In₂TeSe₅ (No. 160) by r2SCAN+rVV10 -> unit cell volume (hexagonal axes) 659.8 Å³, number of atoms in the cell 24